Simulation summary

[DFT (PBE)] Rb4Br3F [Pm-3m] (remark: doubtful): hole effective mass m_h* harmonically averaged over directions = 7.152 m0
[DFT (PBEsol)] C2SiTi [P3m1] (remark: doubtful): hole effective mass m_h* harmonically averaged over directions = 0.700 m0